First-principles data

Within r2SCAN+rVV10, Ni2Ba in P2_1/m is found to have an E_above_hull of 86 meV atom⁻¹, a cohesion energy of 3.93 eV/atom, a density of states at the Fermi level of 0.87 per eV per atom, a Sommerfeld constant without mass enhancement of 6.15 mJ/(mol K²) and a density of 5.11 g cm⁻³.

HfTa3Fe8 in R3m was studied in r2SCAN, where its E_above_hull equals 10 meV atom⁻¹, its cohesion energy equals 5.75 eV/atom, its density of states at the Fermi level equals 0.86 per eV per atom, its Sommerfeld constant without mass enhancement equals 24.4 mJ/(mol K²), its density equals 11.83 g cm⁻³ and its energy of formation including the spin-orbit interaction equals -0.121 eV/atom.